Calculated properties

Formula & Symmetry & Theory & Refractive index at long wavelengths & Electronic permittivity & Refractive index at 589 nm & Birefringence at long wavelengths & Birefringence at 589 nm & Onset of direct absorption at 1 per μm [eV] \\
\hline
Sm2PmTl3S6 & C2/m & r²SCAN+rVV10 shifted to the HSE06 gap & 2.59 & 6.71 & 2.78 & 0.043 & 0.056 & 3.01 \\